Computed values

[r2SCAN] tetragonal FNdRuSi (P4/nmm): cell volume V (8 atoms) = 136.8 Å³
[r2SCAN] L12 Cu3Al (Pm-3m): cell volume V = 48.34 Å³, number of atoms in the cell = 4
[mBEEF] cubic Lu3Si (lutetium silicide) (Pm-3m): volume of the conventional unit cell = 90.05 Å³, number of formula units Z = 1
[r2SCAN] monoclinic AuC3MgN3 (P21/m): cell volume (16 atoms) = 261.9 Å³